Computed values

At the r2SCAN level, Ti4GeSe8 (R-3m) shows an average net Bader charge per Ti atom of 1.66 e, an average net Bader charge per Ge atom of 0.92 e and an average net Bader charge per Se atom of -0.95 e.